HSE06 with spin–orbit coupling predicts that electrons in Ti(CO3)2 (titanium(IV) carbonate) (P21/c) has a thermopower at 900 K for a doping level of 1e+18 cm⁻³ of -640 μV K⁻¹, a thermopower at 900 K for a doping level of 1e+19 cm⁻³ of -442 μV K⁻¹, a thermopower at 900 K for a doping level of 1e+20 cm⁻³ of -250 μV K⁻¹ and a thermopower at 900 K for a doping level of 1e+21 cm⁻³ of -100 μV K⁻¹.

r²SCAN with spin–orbit coupling gives holes in bismuth vanadium oxide (Bi4V2O11) (Cm) a thermopower at 900 K for a doping level of 1e+18 cm⁻³ of 788 μV K⁻¹, a thermopower at 900 K for a doping level of 1e+19 cm⁻³ of 590 μV K⁻¹, a thermopower at 900 K for a doping level of 1e+20 cm⁻³ of 392 μV K⁻¹ and a thermopower at 900 K for a doping level of 1e+21 cm⁻³ of 196 μV K⁻¹.